monolayer molybdenum ditelluride stacked on monolayer PtSeS by r²SCAN+rVV10 → binding energy between the layers 16.32 meV Å⁻², interlayer distance d 3.568 Å, potential step due to the interface dipole -0.261 eV